## Fe3Si in Pm-3m
SevenNet-l3i5 (machine-learned potential) results
unit cell volume (4 atoms): 44.59 Å³

## V3Cr3Ge2 in #155
PBEsol results
volume of the unit cell (hexagonal axes): 295.2 Å³
number of formula units Z: 3

## CsPrZnTe3 in Cmcm
r2SCAN results
cell volume (Z = 4): 936.5 Å³

## Hg2ZnCd3S2Se4 in #1
PET-OMat-S+D3(BJ) (machine-learned potential) results
unit cell volume (12 atoms): 319.7 Å³

## InGaSbAs in #8
MACE-MPA-0+D3(BJ) (machine-learned potential) results
cell volume V (24 atoms): 689.8 Å³

## TiTaGaC in #164
r²SCAN+SOC results
volume of the unit cell (Z = 2): 111.1 Å³

## Tl2NpF6 in #63
r2SCAN results
unit cell volume: 626.8 Å³
number of atoms in the cell: 36

## Ba4Sr6PdAu in Pmmm
MACE-MPA-0 (machine-learned potential) results
volume of the conventional unit cell: 609.1 Å³
number of formula units Z: 1
volume per atom: 50.76 Å³

## PdGa2Al in #63
r2SCAN results
cell volume (Z = 4): 260.8 Å³

## GaB3As4 in #164
SevenNet-l3i5 (machine-learned potential) results
unit cell volume (8 atoms): 122.4 Å³

## cubic perovskite CsHgF3
PBE results
cell volume V: 101.7 Å³
number of atoms in the cell: 5

## Ti2Ni2AlBi in #122
r2SCAN results
unit-cell volume: 404.8 Å³
number of formula units Z: 4

## K3AcI6 in #148
r²SCAN+rVV10 results
unit cell volume (hexagonal axes): 1515 Å³
number of formula units Z: 3

## TaNbAsP in #8
PET-OMAD-S (machine-learned potential) results
unit cell volume: 261.1 Å³
number of formula units Z: 4

## Zr3Mo2AlN6 in #156
PET-OMAD-S (machine-learned potential) results
unit cell volume: 128.2 Å³
number of formula units Z: 1

## GeTe in #194
PW91 results
unit-cell volume (4 atoms): 111.0 Å³

## LiAcNbN3 in #15
r2SCAN results
volume of the conventional unit cell (24 atoms): 335.3 Å³
volume per atom: 13.97 Å³

## layered LiCoO2 in R-3m
revPBE results
unit-cell volume (hexagonal axes): 101.2 Å³
number of formula units Z: 3

## LiTaS3 in #161
PBEsol results
unit cell volume (hexagonal axes): 554.9 Å³
number of formula units Z: 6

## HgZn5Te6 in #21
r2SCAN results
cell volume V (24 atoms): 710.7 Å³
volume per atom: 29.61 Å³

## NiCo3S4 in P-3m1
r²SCAN+rVV10 results
unit cell volume: 105.7 Å³
number of atoms in the cell: 8

## alpha-Cu3V2O8 in #2
r²SCAN+U results
cell volume V: 155.2 Å³
number of formula units Z: 1

## SrO in Pm-3m
MACE-MPA-0+D3(BJ) (machine-learned potential) results
volume of the conventional unit cell: 30.48 Å³
number of formula units Z: 1

## Cd2Zn3S2Te3 in #160
r2SCAN results
volume of the unit cell (hexagonal axes, 30 atoms): 818.0 Å³